DFT results

Within DFT-r2SCAN, Pt₆RhZr (P4/mmm) is found to have a unit cell volume of 125.4 Å³ and a number of formula units Z of 1.
Mo₂W (Fd3̄m) was studied in r²SCAN+rVV10, where its unit cell volume (24 atoms) equals 384.6 Å³.
Within r²SCAN+rVV10, LuLiS₂ (P3̄m1) is found to have a unit cell volume (Z = 1) of 77.40 Å³.
Within r²SCAN+U, Ti2VO4 (C2/m) is found to have a unit cell volume of 156.4 Å³, a number of atoms in the cell of 14 and a volume per atom of 11.17 Å³.
VBi₂₅O₄₀ (C2) was studied in DFT-r2SCAN, where its unit cell volume (132 atoms) equals 2185 Å³.
Within DFT (LDA), NaLaS2 (R-3m) is found to have a unit cell volume (hexagonal axes, Z = 3) of 286.6 Å³.
Within DFT-PBEsol, Sn₂CeLi (Cmcm) is found to have a unit cell volume (Z = 4) of 374.2 Å³.
HgCdBeSe₃ (P3m1) was studied in PET-OMat-S (machine-learned potential), where its unit cell volume (Z = 1) equals 154.3 Å³ and its volume per atom equals 25.72 Å³.
Within SevenNet-l3i5 (machine-learned potential), BiGaCdTe (Cm) is found to have a unit cell volume (Z = 2) of 279.9 Å³.
Within PET-OMat-S (machine-learned potential), Mn2SiO4 (Fd-3m) (remark: not the ground state) is found to have a unit cell volume (56 atoms) of 608.1 Å³ and a volume per atom of 10.86 Å³.
Within PBEsol+U, SrTiO3 (Amm2) (remark: doubtful) is found to have a unit cell volume of 120.1 Å³ and a number of formula units Z of 2.
CuNi₃GeSi₃ (Pm) was studied in r²SCAN+rVV10, where its unit cell volume equals 100.2 Å³, its number of atoms in the cell equals 8 and its volume per atom equals 12.52 Å³.
Ce₂GeBr₂ (P3̄m1) was studied in r²SCAN+D3(BJ), where its unit cell volume (Z = 1) equals 155.9 Å³ and its volume per atom equals 31.18 Å³.
Within DFT-r2SCAN, BiAgOTe (P4/nmm) is found to have a unit cell volume of 169.9 Å³ and a number of formula units Z of 2.
TaScP (P4/nmm) was studied in MS-PBEl, where its unit cell volume equals 104.3 Å³ and its number of atoms in the cell equals 6.
Within DFT-r2SCAN, CaGeF (R-3m) is found to have a unit cell volume (hexagonal axes) of 329.9 Å³ and a number of formula units Z of 6.
SrY2Te4 (Cmcm) was studied in r²SCAN+rVV10, where its unit cell volume equals 956.8 Å³ and its number of formula units Z equals 4.
AgBa₂Tl₂O₆ (C2/m) was studied in DFT-r2SCAN, where its unit cell volume (Z = 2) equals 383.0 Å³ and its volume per atom equals 17.41 Å³.
Within DFT-r2SCAN, SrPdSi3 (I4mm) is found to have a unit cell volume (10 atoms) of 186.1 Å³.
AuBa₈As₅ (I4̄) was studied in r²SCAN+rVV10, where its unit cell volume (Z = 2) equals 977.5 Å³ and its volume per atom equals 34.91 Å³.
Cd₃BeTe₄ (Amm2) was studied in SCAN+rVV10, where its unit cell volume (16 atoms) equals 498.7 Å³.
Within DFT (LDA), Zn₃Pt (I4/mmm) is found to have a unit cell volume (8 atoms) of 104.7 Å³.
Within mBEEF, Mg₂Ba₂SiGe (Pmc2₁) is found to have a unit cell volume (12 atoms) of 335.2 Å³.
Within DFT-PBEsol, Co₉LaSi₄ (I4/mcm) is found to have a unit cell volume of 667.0 Å³ and a number of atoms in the cell of 56.